Simulation summary

LuSeF (space group No. 187) by PET-MAD-S 1.6 (machine-learned potential) → cell volume V (Z = 1) 52.09 Å³
YbPd3B2 (space group No. 191) by PET-OMat-S (machine-learned potential) → unit cell volume (6 atoms) 82.88 Å³
HfRh4Zn2Ga (space group No. 123) by TM → unit cell volume (Z = 1) 112.6 Å³
GaSbSe2Te (space group No. 160) by PET-OMAD-S+D3(BJ) (machine-learned potential) → unit cell volume (hexagonal axes, Z = 3) 354.8 Å³